r²SCAN + spin-orbit coupling predicts that ordered BaTe0.25Se0.75 in #47 has a undoped conductivity over relaxation time (a, 900 K) of 4.1e-05 ×10¹⁸ per Ω m s, a undoped conductivity over relaxation time (b, 900 K) of 4.6e-05 ×10¹⁸ per Ω m s and a undoped conductivity over relaxation time (c, 900 K) of 3.9e-05 ×10¹⁸ per Ω m s.